YRu2RhB2 (space group Cmmm) by DFT (r2SCAN) → unit cell volume (Z = 2) 156.7 Å³
trilithium hexafluorogallate (space group C2/m) by DFT (PBEsol) → unit cell volume 204.2 Å³, number of formula units Z 2
Ti5CN4 (space group Immm) by PET-OMat-S (machine-learned potential) → volume of the conventional unit cell (Z = 2) 194.6 Å³
Cu2PbO2 (space group C2/c) by DFT (r2SCAN) → conventional cell volume (Z = 4) 301.4 Å³